First-principles data

Crystal & Space group & Theory & Result \\
\hline
RbNa$_5$Be$_8$O$_{11}$ & P$\bar{1}$, #2 & r2SCAN shifted to the HSE06 gap & n (λ = 589 nm, E at 53° to b) 1.58; refractive index at 589 nm in a direction 38° from the a axis 1.58; n (λ = 589 nm, E at 21° to c) 1.61 \\
Ra$_2$NiCl$_6$ & Fm$\bar{3}$m, #225 & r2SCAN+U+rVV10 & mean Bader atomic volume of radium 29.4 Å3; mean Bader atomic volume of nickel 9.6 Å3; mean Bader atomic volume of chlorine 26.4 Å3 \\